compound  symmetry  functional  result
Al₃CoO₆  No. 146  r2SCAN+U+rVV10  ρ 4.62 g cm⁻³; decomposition energy (negative if stable) 21 meV per atom
C8H20Br4N2Pb  P21/c  r2SCAN+rVV10  N 2p orbital occupancy per atom 3.9; DOS-weighted average of E − E_VBM over occupied N 2p states -8.45 eV; H 1s orbital occupancy per atom 0.6; DOS-weighted average of E − E_VBM over occupied H 1s states -6.05 eV; Pb 6s orbital occupancy per atom 2.0; DOS-weighted average of E − E_VBM over occupied Pb 6s states -6.61 eV